Computed values

With HSE06, we obtain for a $\mathrm{La_{Ba}}$ center in Y$_{4}$BaSi$_{5}$O$_{17}$ (space group P2$_{1}$/m) a (+/0) charge transition level above the VBM of 5.85 eV, a (+/0) charge transition level below the CBM of 0.80 eV, a (0/−) charge transition level above the VBM of 6.59 eV and a (0/−) charge transition level below the CBM of 0.05 eV.
With DD-RSH-CAM, we obtain for a $\mathrm{O_{Cl}}$ center in beta-ThCl$_{4}$ a (+/−) charge transition level above the VBM of 1.95 eV and a (+/−) charge transition level below the CBM of 4.82 eV.
Calculations on a $\mathrm{H_{i}}$ center in Rh$_{3}$Pa$_{3}$Sb$_{4}$ (space group I$\bar{4}$3d) with HSE06 yield a (+/0) charge transition level above the VBM of 0.50 eV and a (+/0) charge transition level below the CBM of 0.41 eV.
With HSE06, we obtain for a $\mathrm{F_{O}}$ center in R-Nb$_{2}$O$_{5}$ (4i site at (0.15, 0, 0.51)) (remark: further charges may be stable) a (+/0) charge transition level above the VBM of 3.32 eV and a (+/0) charge transition level below the CBM of 0.49 eV.
Calculations on a $\mathrm{Se_{Si}}$ center in SiSe$_{2}$ (space group I$\bar{4}$2d) with HSE06 yield a (−/2−) charge transition level above the VBM of 2.40 eV and a (−/2−) charge transition level below the CBM of 0.88 eV.
With r2SCAN, we obtain for a nearest-neighbor $\mathrm{Ge_{Ga}}$–$\mathrm{Sn_{Ga}}$ pair in beta-Ga$_{2}$O$_{3}$ (remark: at or just beyond a band edge in HSE06) a (2+/0) charge transition level above the VBM of 3.41 eV.
Calculations on a $\mathrm{H_{i}}$ center in Pb$_{2}$SO$_{4}$F$_{2}$ (space group C2/c) with DD-RSH-CAM yield a (+/−) charge transition level above the VBM of 4.25 eV and a (+/−) charge transition level below the CBM of 2.26 eV.
With r2SCAN, we obtain for a nearest-neighbor $\mathrm{F_{O}}$–$\mathrm{V_{Al}}$ pair in alpha-Al$_{2}$O$_{3}$ (remark: the host may rearrange around F_O–v_Al(+1)) a (+/0) charge transition level above the VBM of 0.34 eV.
Calculations on a $\mathrm{As_{Ge}}$ center in GeSe$_{2}$O$_{6}$ (space group P2$_{1}$/c) with r2SCAN with HSE06 band edges yield a (+/−) charge transition level above the VBM of 3.63 eV and a (+/−) charge transition level below the CBM of 2.20 eV.
With HSE06, we obtain for a $\mathrm{S_{F}}$ center in BaZnBO$_{3}$F (space group P$\bar{6}$) a (3+/+) charge transition level above the VBM of 0.97 eV, a (3+/+) charge transition level below the CBM of 4.50 eV, a (+/−) charge transition level above the VBM of 2.12 eV and a (+/−) charge transition level below the CBM of 3.36 eV.
With r2SCAN+rVV10 with HSE06 band edges, we obtain for F on Te's site in BaPdTe (space group I41md) a (+/0) charge transition level above the VBM of 0.89 eV and a (+/0) charge transition level below the CBM of 0.18 eV.
With r2SCAN with HSE06 band edges, we obtain for a $\mathrm{V_{O}}$ center in Ga$_{4}$Sr$_{3}$O$_{9}$ (space group P$\bar{1}$) (2i site at (0.3, 0.64, 0.91)) (remark: further charges may be stable) a (2+/0) charge transition level above the VBM of 2.47 eV and a (2+/0) charge transition level below the CBM of 2.16 eV.